HfTiNi2Sn2 (space group Pm) by r2SCAN => average Hf Bader charge 1.59 e, average Ti Bader charge 1.40 e, average Ni Bader charge -1.18 e, average Sn Bader charge -0.31 e